First-principles data

[PET-OMat-S+D3(BJ) (machine-learned potential)] Mg4Zn4S7Se (P3m1): unit cell volume = 339.8 Å³, number of atoms in the cell = 16, volume per atom = 21.24 Å³
[r2SCAN] MgLu2B6 (P6/mmm): unit cell volume = 95.96 Å³, number of formula units Z = 1
[r2SCAN] Na2ZnO2 (Ibam): unit cell volume = 261.2 Å³, number of formula units Z = 4
[PBEsol] Ca4Ir2Ni2AlGa (C2): volume of the conventional unit cell (20 atoms) = 387.1 Å³, volume per atom = 19.35 Å³
[rev-vdW-DF2] HfZr2Se3Te3 (P3m1): conventional cell volume (9 atoms) = 246.4 Å³, volume per atom = 27.38 Å³
[r2SCAN] Cd3S2Se (Pmn2_1): cell volume V (Z = 2) = 317.8 Å³
[PBE] TmNi3BeB (P6/mmm): unit cell volume = 140.2 Å³, number of formula units Z = 2, volume per atom = 11.68 Å³
[r2SCAN] RaPd3 (Pnma): conventional cell volume = 397.1 Å³, number of formula units Z = 4, volume per atom = 24.82 Å³
[r2SCAN] Au6AlGe (I4/mmm): unit cell volume (Z = 2) = 280.8 Å³, volume per atom = 17.55 Å³
[HSE06] YInSe3 (Pnma): cell volume (20 atoms) = 480.6 Å³, volume per atom = 24.03 Å³
[r2SCAN+rVV10] AuSb7Te16F48 (P1): unit cell volume (72 atoms) = 1278 Å³
[PET-OMat-S (machine-learned potential)] HfTa2Se4 (C2/m): unit cell volume = 288.9 Å³, number of atoms in the cell = 14
[r2SCAN] TmMnGe (P-62m): unit cell volume = 171.7 Å³, number of atoms in the cell = 9
[EAM (force field)] TaW2 (I4/mmm): conventional cell volume (6 atoms) = 98.65 Å³
[r2SCAN+U] MnNbF6 (Fm-3m): volume of the conventional unit cell = 547.8 Å³, number of atoms in the cell = 32
[PET-OMat-S (machine-learned potential)] V2CoSn (Immm): unit cell volume = 113.9 Å³, number of formula units Z = 2
[PBEsol] SrGaB2O6 (R-3): unit cell volume (hexagonal axes) = 338.2 Å³, number of atoms in the cell = 30, volume per atom = 11.27 Å³
[PBE] Sr2TiRuS6 (I4/m): conventional cell volume = 409.3 Å³, number of formula units Z = 2
[MACE-MPA-0 (machine-learned potential)] CoInCu4 (Pm): cell volume = 80.57 Å³, number of atoms in the cell = 6
[MACE-MPA-0 (machine-learned potential)] HfZrTiSe6 (P3m1): volume of the unit cell = 192.3 Å³, number of formula units Z = 1, volume per atom = 21.37 Å³
[r2SCAN+D3(BJ)] BaLa (Cmmm): cell volume = 185.1 Å³, number of formula units Z = 2
[PET-MAD-S 1.6 (machine-learned potential)] B2AsSb (R3m): unit cell volume (hexagonal axes) = 190.4 Å³, number of atoms in the cell = 12
[r2SCAN] LaYC3 (I2_13): unit-cell volume = 624.0 Å³, number of atoms in the cell = 40
[PBE] CdHfMoO6 (P312): volume of the conventional unit cell = 118.4 Å³, number of formula units Z = 1, volume per atom = 13.15 Å³
[SevenNet-l3i5 (machine-learned potential)] RhPdBi (P4/nmm): unit cell volume = 115.6 Å³, number of atoms in the cell = 6, volume per atom = 19.27 Å³
[LDA] Ti13Se12S14 (P-3m1): conventional cell volume = 713.7 Å³, number of atoms in the cell = 39
[r2SCAN] Sn3Si2C3 (Fmm2): cell volume = 565.0 Å³, number of atoms in the cell = 32
[PBEsol] NaCl-type GaN: unit cell volume (Z = 4) = 75.31 Å³
[r2SCAN] diamond-cubic Ge (Fd-3m): cell volume V = 183.2 Å³, number of atoms in the cell = 8
[PET-MAD-S 1.6 (machine-learned potential)] SrCa3Zn2N4 (Amm2): cell volume V = 335.2 Å³, number of atoms in the cell = 20
[LDA] LiCaP (P6_3/mmc): unit cell volume = 108.7 Å³, number of formula units Z = 2
[r2SCAN] LiMn3O4 (Immm): volume of the unit cell (Z = 2) = 157.1 Å³